Computed values

Compound, Space group, Functional, Magnetic moment [μB per formula unit]
Ca2AuGa5, "Cmcm, No. 63", DFT (r2SCAN), 0.00